Calculations on hemusite (MoSnCu6S8) with r²SCAN yield an electronic permittivity by r2SCAN of 7.62.

With r²SCAN, we obtain for Sr-åkermanite (MgSr2Si2O7) an electronic permittivity by r2SCAN of 2.71.

Calculations on tetragonal PrKTe4 (#125) with r²SCAN yield an electronic permittivity by r2SCAN of 8.53.